Computed values

When Cr2ScCuSe6 in R3 is calculated with DFT-PBEsol, the conventional cell volume (hexagonal axes) is 576.7 Å³ and the number of formula units Z is 3.
When As2Se2S in P21 is calculated with HSE06+D3, the conventional cell volume (Z = 2) is 258.1 Å³ and the volume per atom is 25.81 Å³.
When ordered AlP0.5As0.5 in R3m is calculated with SevenNet-l3i5 (machine-learned potential), the conventional cell volume (hexagonal axes) is 264.1 Å³ and the number of atoms in the cell is 12.
When ordered Nb2Se0.5S0.5 in Imma is calculated with HSE06+D3(BJ), the conventional cell volume is 397.7 Å³, the number of atoms in the cell is 24 and the volume per atom is 16.57 Å³.
When ZnSrO2 in P3121 is calculated with hybrid DFT (HSE06), the conventional cell volume (12 atoms) is 183.0 Å³.
We ran r2SCAN+rVV10 on In4Te3SeCl4 in Pm and found that its conventional cell volume is 379.7 Å³ and its number of atoms in the cell is 12.
When AgAl2Se4 in P-42m is calculated with r2SCAN+D4, the conventional cell volume is 174.8 Å³, the number of atoms in the cell is 7 and the volume per atom is 24.97 Å³.
When SnGe6Si in R3m is calculated with GAM, the conventional cell volume (hexagonal axes) is 621.6 Å³ and the number of formula units Z is 3.
We ran hybrid DFT (HSE06) on Bi2GaZr2Hf4 in Amm2 and found that its conventional cell volume is 399.5 Å³ and its number of formula units Z is 2.
We ran PET-OMAD-S (machine-learned potential) on NbW2CN2 in P3m1 and found that its conventional cell volume (Z = 1) is 62.39 Å³ and its volume per atom is 10.40 Å³.
When Ga3AlS4I4 in Cm is calculated with rVV10, the conventional cell volume is 710.6 Å³, the number of formula units Z is 2 and the volume per atom is 29.61 Å³.
When MoTa2ZrB4 in Pmm2 is calculated with DFT-PBEsol, the conventional cell volume (8 atoms) is 90.58 Å³.